First-principles data

At the DFT-HSE06 level, C12H14MgN4O10 (space group P-1, no. 2) shows a computed band gap of 4.7 eV.

According to r2SCAN+U+rVV10, CuCdCl4·4H2O (space group P-1) has a computed band gap of 2.1 eV.